{"compound": "BaSc(AsO4)2", "space_group": "C2/m", "method": "DFT (r2SCAN)", "field gradient Vzz (Ba) [×10²¹ V/m²]": 14.5, "field gradient's asymmetry (Ba)": 0.83, "quadrupole coupling size (Ba) [MHz]": 82.7, "highest NQR line (Ba) [MHz]": 45.9, "field gradient Vzz (Sc) [×10²¹ V/m²]": -0.90, "field gradient's asymmetry (Sc)": 0.25}
{"compound": "Al2V6C", "space_group": "Immm, #71", "method": "DFT (r2SCAN)", "remark": "metallic, and in good metals electrons carry most of the heat", "electronic thermal conductivity by Wiedemann Franz at 300 K (PBEsol) [W/(m K)]": 13, "bulk over shear modulus": 1.82, "longitudinal sound speed [km/s]": 7.38, "transverse sound speed [km/s]": 4.15, "mean sound speed [km/s]": 4.62, "Debye temperature [K]": 586, "minimum lattice thermal conductivity [W/(m K)]": 1.6}